hexagonal Zr5Pb3Si [P6_3/mcm] by r²SCAN -> average volume per atom 22.0 A^3/atom